DFT results

According to r2SCAN+rVV10 with HSE06 band edges, Tm on Y's site in YScSe3 [C2/m] (in the growth that favours it most) has a formation energy with Fermi level at valence band top (charge 0) of 0.04 eV.

At the r2SCAN+U level, a (11̄0) slab of Sr₂CoWO₆ (strontium cobalt tungsten oxide) [P1̄] (top layer a half layer of Co, then SrO₂) shows a surface energy of 1.18 J/m2.